First-principles data

Within DFT (r2SCAN), a randomly substituted solid solution of Hf₂Ge₀.₇₅Si₀.₂₅ [I4/mcm, no. 140] is found to have an average hafnium–germanium nearest-neighbour (NN) separation of 2.82 Å, an average hafnium–silicon nearest-neighbour (NN) separation of 2.80 Å, a mean separation between nearest-neighbor germanium atoms of 2.65 Å, an average germanium–silicon nearest-neighbour (NN) separation of 2.61 Å and a mean separation between nearest-neighbor silicon atoms of 2.55 Å.
Within r2SCAN+rVV10, a random alloy of Ca4BiAsO [I4/mmm] is found to have an average calcium–bismuth nearest-neighbour (NN) separation of 3.28 Å and an average calcium–arsenic nearest-neighbour (NN) separation of 3.17 Å.